Computed values

## rhombohedral ZrCdNAs (#166)
DFT (r2SCAN) results
cell volume V (hexagonal axes): 428.4 Å³
number of atoms in the cell: 24

## KSrI2F (P4/nmm)
optB86b-vdW results
volume of the unit cell: 317.1 Å³
number of formula units Z: 2